Q: What does SevenNet-l3i5 (machine-learned potential) give for tetragonal strontium hafnium lead oxide SrHfPb2O6 (P4mm)?
A: The unit cell volume (Z = 1) is 154.6 Å³.

Task: estimate the HSE06 result for tetragonal In6Te2SeS12 (I4/m).
Answer: volume of the unit cell 1115 Å³ and number of formula units Z 2

Task: estimate the r2SCAN+rVV10 result for monoclinic Ti6ON5 (C2/m).
Answer: unit cell volume 227.8 Å³ and number of formula units Z 2

Task: estimate the r2SCAN+rVV10 result for rhombohedral MgAl2Te2S2 (R-3m).
Answer: unit-cell volume (hexagonal axes, 21 atoms) 547.5 Å³

Q: What does PBE give for trigonal calcium bismuth oxide CaBi2O6 (P-31m)?
A: The conventional cell volume is 138.2 Å³ and the number of atoms in the cell is 9.

Q: What does r²SCAN give for tetragonal ScZr3Cu4 intermetallic (P4/mmm)?
A: The unit-cell volume (Z = 1) is 137.4 Å³.

Task: estimate the r2SCAN+D3(BJ) result for monoclinic C12H8AuN5O3 (C2).
Answer: unit-cell volume 653.2 Å³, number of atoms in the cell 58 and volume per atom 11.26 Å³

Q: What does r²SCAN give for the aluminum antimonide AlSb?
A: The unit cell volume is 235.0 Å³ and the number of formula units Z is 4.